Simulation summary

When Na2GeIr2S6 (No. 12) is calculated with DFT-r2SCAN, the mean Na Bader volume is 9.6 Å3, the mean Ge Bader volume is 11.7 Å3, the mean Ir Bader volume is 15.7 Å3 and the mean S Bader volume is 25.3 Å3.
When Ti3NbSn2 (No. 164) is calculated with DFT-r2SCAN, the mean Ti Bader volume is 12.4 Å3, the mean Nb Bader volume is 20.2 Å3 and the mean Sn Bader volume is 26.0 Å3.